Calculated properties

Compound & Symmetry & Theory & αV/3 at room temperature (r2SCAN) [ppm/K] & Average linear thermal expansion coefficient from 300 to 1000 K calculated with r2SCAN [ppm/K] & r2SCAN Grüneisen parameter γ at room temperature & r2SCAN thermal pressure coefficient at room temperature [MPa/K] & experiment \\
\hline
Cr4SnS8 & F-43m, cubic & r2SCAN, quasi-harmonic to first order & 8.8 & 9.7 & 0.847 & 1.57 & - \\
AlWO4 & C2/m, monoclinic & r2SCAN, quasi-harmonic to first order & 3.9 & 5.4 & 1.06 & 3.02 & - \\
zinc-blende BeO & - & r2SCAN, quasi-harmonic to first order & 4.7 & 8.0 & 1.00 & 3.04 & BeO (bromellite, P63mc): Grüneisen parameter 1.27 (298 K); BeO (wurtzite, P63mc): linear thermal expansion coefficient 9 10⁻⁶/K (ceramic) \\
LaMg2P2 & P-3m1 & r2SCAN, quasi-harmonic to first order & 11.2 & 12.2 & 1.43 & 2.41 & - \\
LaCuW2O8 & P-1, triclinic & r2SCAN, quasi-harmonic to first order & 5.2 & 6.2 & 0.57 & 1.32 & - \\